Calculated properties

r²SCAN+rVV10 predicts that Sr$_{2}$CdBiAs [No. 36] has a mean Bader charge (Sr) of 1.40 e, a mean Bader charge (Cd) of 0.13 e, a mean Bader charge (Bi) of -1.33 e and a mean Bader charge (As) of -1.60 e.
r²SCAN predicts that Co$_{4}$InAs$_{3}$ [No. 44] has a mean Bader charge (Co) of 0.08 e, a mean Bader charge (In) of 0.56 e and a mean Bader charge (As) of -0.30 e.
r²SCAN predicts that Sc8Ru2Zn [Imm2] has a mean Bader charge (Sc) of 1.25 e, a mean Bader charge (Ru) of -3.66 e and a mean Bader charge (Zn) of -2.69 e.
r²SCAN predicts that Mg$_{6}$ZnIn$_{12}$ [No. 148] has a mean Bader charge (Mg) of 1.44 e, a mean Bader charge (Zn) of -1.08 e and a mean Bader charge (In) of -0.63 e.